DFT results

compound & method & remark & Allen-Feldman thermal conductivity at 300 K [W m-1 K-1] & thermal diffusivity a (T = 300 K) [mm²/s] \\
\hline
amorphous Zr41Ti25La23Sr11 oxide & r2SCAN+rVV10 & a learned potential made the glass; this method failed its lab check; its conductivities tend to be low & 0.836 & 0.360 \\
As-S-Ga glass (36 at.% S and 28 at.% Ga, balance As) & r2SCAN+rVV10 & a learned potential made the glass; this method failed its lab check; its conductivities tend to be low & 0.235 & 0.147 \\
tantalum aluminum zirconium oxide glass (Ta$_{0.68}$Al$_{0.25}$Zr$_{0.07}$O$_{2.215}$) & r2SCAN+rVV10 & a learned potential made the glass; this method failed its lab check; its conductivities tend to be low & 0.712 & 0.321 \\
hafnium lanthanum aluminum yttrium oxide glass (Hf$_{0.33}$La$_{0.26}$Al$_{0.24}$Y$_{0.17}$O$_{1.665}$) & r2SCAN+rVV10 & a learned potential made the glass; this method failed its lab check; its conductivities tend to be low & 0.790 & 0.339 \\
amorphous Ga26Ge25Se49 & r2SCAN+rVV10 & a learned potential made the glass; this method failed its lab check; its conductivities tend to be low & 0.242 & 0.158 \\
Se-Ge-Ga glass (28 at.% Ge and 17 at.% Ga, balance Se) & r2SCAN+rVV10 & a learned potential made the glass; this method failed its lab check; its conductivities tend to be low & 0.216 & 0.145 \\
Si-Hf-Ge-O glass (cation ratio Si:Hf:Ge = 42:32:26) & r2SCAN+rVV10 & a learned potential made the glass; the cells have voids; this method failed its lab check; its conductivities tend to be low & 0.563 & 0.290 \\
Ti-Bi-O glass (cation ratio Ti:Bi = 85:15) & r2SCAN+rVV10 & a learned potential made the glass; this method failed its lab check; its conductivities tend to be low & 1.07 & 0.415 \\
Se-Sb-Si-Ge glass (25 at.% Sb, 20 at.% Si and 13 at.% Ge, balance Se) & r2SCAN+rVV10 & a learned potential made the glass; this method failed its lab check; its conductivities tend to be low & 0.146 & 0.114 \\
amorphous Hf62Sc38 oxide & r2SCAN+rVV10 & a learned potential made the glass; this method failed its lab check; its conductivities tend to be low & 0.898 & 0.346 \\
S-As-Ge glass (32 at.% As and 18 at.% Ge, balance S) & r2SCAN+rVV10 & a learned potential made the glass; this method failed its lab check; its conductivities tend to be low & 0.183 & 0.130 \\
Ge-Se-Te-As glass (30 at.% Se, 26 at.% Te and 10 at.% As, balance Ge) & r2SCAN+rVV10 & a learned potential made the glass; this method failed its lab check; its conductivities tend to be low & 0.147 & 0.112 \\